Simulation summary

BaCaGe (Pnma), holes
functional: r²SCAN+SOC
remark: The undoped crystal's own electrons and holes change the coefficient by 10 μV/K or more up to 10¹⁹ per cm³ at 600 K and up to 10²⁰ at 900 K, and the second set's often at heavier doping and lower temperature too. Those values, of which some even have their sign reversed, hang on the gap, and on giving electrons and holes the same relaxation time. r2SCAN usually makes a gap too narrow. HSE06 gives these bands a gap of 0.68 eV
Seebeck coefficient at 300 K (doping 1e+18 per cm³): 547 μV/K
Seebeck coefficient at 300 K (doping 1e+19 per cm³): 351 μV/K
Seebeck coefficient at 300 K (doping 1e+20 per cm³): 167 μV/K
Seebeck coefficient at 300 K (doping 1e+21 per cm³): 53 μV/K

cubic ZnZrF6, electron transport
functional: HSE06+SOC
remark: The electrons are so heavy that they may hop rather than move in bands, which the calculation assumes
Seebeck coefficient at 300 K (doping 1e+18 per cm³): -862 μV/K
Seebeck coefficient at 300 K (doping 1e+19 per cm³): -664 μV/K
Seebeck coefficient at 300 K (doping 1e+20 per cm³): -465 μV/K
Seebeck coefficient at 300 K (doping 1e+21 per cm³): -266 μV/K

Ba2MgTeO6 (Fm-3m), holes
functional: r²SCAN+SOC
Seebeck coefficient at 300 K (doping 1e+18 per cm³): 744 μV/K
Seebeck coefficient at 300 K (doping 1e+19 per cm³): 545 μV/K
Seebeck coefficient at 300 K (doping 1e+20 per cm³): 348 μV/K
Seebeck coefficient at 300 K (doping 1e+21 per cm³): 161 μV/K

TiSe3 (#11), p-type conduction
functional: r²SCAN+SOC
remark: The undoped crystal's own electrons and holes change the coefficient by 10 μV/K or more up to 10¹⁹ per cm³ at 300 K, up to 10²⁰ at 600 K and up to 10²⁰ at 900 K, and the second set's often at heavier doping and lower temperature too. Those values, of which some even have their sign reversed, hang on the gap, and on giving electrons and holes the same relaxation time. r2SCAN usually makes a gap too narrow. HSE06 gives these bands a gap of 0.46 eV
Seebeck coefficient at 300 K (doping 1e+18 per cm³): -84 μV/K
Seebeck coefficient at 300 K (doping 1e+19 per cm³): 188 μV/K
Seebeck coefficient at 300 K (doping 1e+20 per cm³): 122 μV/K
Seebeck coefficient at 300 K (doping 1e+21 per cm³): 46 μV/K

AgZnPS4 (I-4), holes
functional: HSE06+SOC
Seebeck coefficient at 300 K (doping 1e+18 per cm³): 578 μV/K
Seebeck coefficient at 300 K (doping 1e+19 per cm³): 381 μV/K
Seebeck coefficient at 300 K (doping 1e+20 per cm³): 198 μV/K
Seebeck coefficient at 300 K (doping 1e+21 per cm³): 89 μV/K

In2O3 (#61), electron transport
functional: HSE06+SOC
Seebeck coefficient at 300 K (doping 1e+18 per cm³): -290 μV/K
Seebeck coefficient at 300 K (doping 1e+19 per cm³): -117 μV/K
Seebeck coefficient at 300 K (doping 1e+20 per cm³): -31 μV/K

CuMg14AlO16 (#47), p-type conduction
functional: r²SCAN+SOC
remark: The undoped crystal's own electrons and holes change the coefficient by 10 μV/K or more up to 10¹⁸ per cm³ at 900 K, and the second set's often at heavier doping and lower temperature too. Those values hang on the gap, and on giving electrons and holes the same relaxation time. r2SCAN usually makes a gap too narrow. HSE06 gives these bands a gap of 2.64 eV
Seebeck coefficient at 300 K (doping 1e+18 per cm³): 698 μV/K
Seebeck coefficient at 300 K (doping 1e+19 per cm³): 500 μV/K
Seebeck coefficient at 300 K (doping 1e+20 per cm³): 300 μV/K
Seebeck coefficient at 300 K (doping 1e+21 per cm³): 89 μV/K

HfGeO4 (#141), p-type conduction
functional: HSE06+SOC
Seebeck coefficient at 300 K (doping 1e+18 per cm³): 734 μV/K
Seebeck coefficient at 300 K (doping 1e+19 per cm³): 536 μV/K
Seebeck coefficient at 300 K (doping 1e+20 per cm³): 341 μV/K
Seebeck coefficient at 300 K (doping 1e+21 per cm³): 160 μV/K

GaAlN2 (#156), electron transport
functional: r²SCAN+SOC
Seebeck coefficient at 300 K (doping 1e+18 per cm³): -315 μV/K
Seebeck coefficient at 300 K (doping 1e+19 per cm³): -137 μV/K
Seebeck coefficient at 300 K (doping 1e+20 per cm³): -36 μV/K

Sr2ZnHfS5 (Cmc21), electrons
functional: HSE06+SOC
Seebeck coefficient at 300 K (doping 1e+18 per cm³): -474 μV/K
Seebeck coefficient at 300 K (doping 1e+19 per cm³): -280 μV/K
Seebeck coefficient at 300 K (doping 1e+20 per cm³): -113 μV/K
Seebeck coefficient at 300 K (doping 1e+21 per cm³): -18 μV/K

BaY2PdO5 (P4/mbm), holes
functional: HSE06+SOC
Seebeck coefficient at 300 K (doping 1e+18 per cm³): 688 μV/K
Seebeck coefficient at 300 K (doping 1e+19 per cm³): 491 μV/K
Seebeck coefficient at 300 K (doping 1e+20 per cm³): 306 μV/K
Seebeck coefficient at 300 K (doping 1e+21 per cm³): 164 μV/K

ZnBe3Se4 (P-43m), holes
functional: HSE06+SOC
Seebeck coefficient at 300 K (doping 1e+18 per cm³): 501 μV/K
Seebeck coefficient at 300 K (doping 1e+19 per cm³): 306 μV/K
Seebeck coefficient at 300 K (doping 1e+20 per cm³): 133 μV/K
Seebeck coefficient at 300 K (doping 1e+21 per cm³): 44 μV/K

SrLuCuS3 (#63), p-type conduction
functional: r²SCAN+SOC
Seebeck coefficient at 300 K (doping 1e+18 per cm³): 524 μV/K
Seebeck coefficient at 300 K (doping 1e+19 per cm³): 330 μV/K
Seebeck coefficient at 300 K (doping 1e+20 per cm³): 169 μV/K
Seebeck coefficient at 300 K (doping 1e+21 per cm³): 68 μV/K

InAlF4 (C2/c), electrons
functional: HSE06+SOC
Seebeck coefficient at 300 K (doping 1e+18 per cm³): -618 μV/K
Seebeck coefficient at 300 K (doping 1e+19 per cm³): -420 μV/K
Seebeck coefficient at 300 K (doping 1e+20 per cm³): -222 μV/K
Seebeck coefficient at 300 K (doping 1e+21 per cm³): -47 μV/K

InSbSe (#6), p-type conduction
functional: r²SCAN+SOC
remark: The undoped crystal's own electrons and holes change the coefficient by 10 μV/K or more up to 10¹⁸ per cm³ at 900 K, and the second set's often at heavier doping and lower temperature too. Those values hang on the gap, and on giving electrons and holes the same relaxation time. r2SCAN usually makes a gap too narrow. HSE06 gives these bands a gap of 1.30 eV
Seebeck coefficient at 300 K (doping 1e+18 per cm³): 483 μV/K
Seebeck coefficient at 300 K (doping 1e+19 per cm³): 287 μV/K
Seebeck coefficient at 300 K (doping 1e+20 per cm³): 111 μV/K
Seebeck coefficient at 300 K (doping 1e+21 per cm³): 25 μV/K

titanite-type CaAlSiO4F, p-type conduction
functional: HSE06+SOC
Seebeck coefficient at 300 K (doping 1e+18 per cm³): 659 μV/K
Seebeck coefficient at 300 K (doping 1e+19 per cm³): 461 μV/K
Seebeck coefficient at 300 K (doping 1e+20 per cm³): 269 μV/K
Seebeck coefficient at 300 K (doping 1e+21 per cm³): 119 μV/K